DFT results

When FeTe (P4/nmm) is measured, the density is 6.8 g/cm³. r²SCAN predicts that iron monotelluride (Amm2, #38) has a ρ of 7.06 g/cc, an energy relative to the most stable decomposition products of 192 meV atom⁻¹ and a DOS at the Fermi level of 0.65 per eV per atom.
Measurements on ZrBr2 (phase not stated) find a density of 5 g/cm³. optB86b-vdW predicts that zirconium(II) bromide (R3m, #160) has a ρ of 5.62 g/cc and an energy relative to the most stable decomposition products of -79 meV atom⁻¹.